Simulation summary

compound & space group & theory & result \\
\hline
orthorhombic Pb$_{8}$Sn$_{2}$SeS$_{5}$Te$_{4}$ & Amm2, No. 38 & r2SCAN & unit-cell volume 1216 Å³; number of formula units Z 2; volume per atom 30.39 Å³ \\
Rh4Be3Si & I4/mmm & r2SCAN & cell volume V (16 atoms) 176.3 Å³ \\